First-principles data

Task: estimate the DFT (r2SCAN) result for SnZnHf5Sb2 (Cmcm).
Answer: minimum over directions of the r2SCAN phonon-limited resistivity ρ at 300 K 18.70 micro-ohm cm, resistivity ratio of the least conductive to the most conductive direction at the r2SCAN level 3.54, phonon-limited resistivity at 77 K from the Ziman formula (r2SCAN) 6.71 micro-ohm cm, temperature coefficient of resistivity (TCR) due to electron-phonon scattering at 300 K, calculated with r2SCAN 0.349 % per K, τ_Drude (300 K, r2SCAN) 13.7 fs and ħω_p (r²SCAN) 3.19 eV